First-principles data

Compound, Space group, Case, Functional, Remark, Result
Cd3Zn2Se3STe, Cm, -, PBEsol, -, lowest optical phonon at the zone centre (negative if imaginary) 31.16 cm⁻¹
SrPb4Se5, "P4/mmm, #123", -, phonons at Γ and the response to a field (r²SCAN+rVV10), -, "static permittivity, as AMSET was given it 144.3; polar phonon's effective energy 18 meV"
RbLi2InBr6, R-3, -, r²SCAN+rVV10, -, volume 32.0 Å³/atom
SrHgO2, "R-3m, #166", -, r²SCAN, -, density 6.58 g/cm³; energy above competing phases -161 meV/atom; cohesive energy 3.84 eV/atom
Cs2RbZnF6, "Fm-3m, #225", -, r²SCAN, -, permittivity at 633 nm (ε1) 2.2; permittivity at 633 nm (ε2) 0.02
W2S3Se, R3m, R3m order with 20% unlike pairs, LDA, doubtful: it includes the strain energy of another functional's geometry, energy of formation -0.94 eV/atom
Cu2Al, "I4/mmm, #139", -, r²SCAN, -, elastic constant (C11) 166 GPa; elastic constant (C12) 158 GPa; elastic constant (C13) 114 GPa; elastic constant (C33) 225 GPa; elastic constant (C44) 111 GPa; elastic constant (C66) 119 GPa
La2YRh4Sb3, "P-4m2, #115", 121Sb Mössbauer parameters, r²SCAN, -, mean isomer shift against InSb 2.25 mm/s
BaPd2Si2, Cmcm, -, r²SCAN, -, resistivity times mean free path along worst axis 29.7 ×10⁻¹⁶ Ω m²
La2YO3, "P-3m1, #164", -, r²SCAN, -, superconducting temperature at other mu star (0.10) 12 K; superconducting temperature at other mu star (0.16) 8.0 K
InP, -, P vacancy defect, HSE06, shallow levels aren't counted, highest stable charge 3 e; lowest stable charge -1 e
CdHg4Se3Te2, C2, "Cl substituting for Se (site 1 of 3), 1 in 9", r²SCAN+D3(BJ)+SOC, doubtful: it includes the strain energy of another functional's geometry, substitution energy 0.01 eV
Ba3AuSi2, "P21/c, #14", -, r²SCAN, -, net spin moment (with spin-orbit coupling) 0.60 μB per formula unit
CsCr5S8, C2/m, at 300 K, r²SCAN, -, lattice thermal conductivity within one 100 nm grain (a) 2.6 W/(m K); lattice thermal conductivity within one 100 nm grain (b) 10 W/(m K); lattice thermal conductivity within one 100 nm grain (c) 2.0 W/(m K)
BaEr2CoO5, "Pnma, #62", -, r²SCAN+U, -, mean Bader charge (Ba) 1.54 e; mean Bader charge (Er) 2.15 e; mean Bader charge (Co) 1.26 e; mean Bader charge (O) -1.42 e
ordered ScMg0.2Zn0.8, "P4/mmm, #123", -, r²SCAN, -, field gradient Vzz (Mg) -0.14 ×10²¹ V/m²; field gradient's asymmetry (Mg) 0.00; quadrupole coupling size (Mg) 0.673 MHz; highest NQR line (Mg) 0.202 MHz